Calculated properties

Crystal, Space group, Theory, ρ_calc [g/cc], Signed distance to the hull of all other phases (positive above) [meV per atom], Cohesion energy [eV atom⁻¹]
NiK₂Rb₂H₄, No. 139, r2SCAN+rVV10, 2.62, 132, 2.10
PtTl₂I₆, No. 225, DFT-r2SCAN, 6.57, 18, 2.38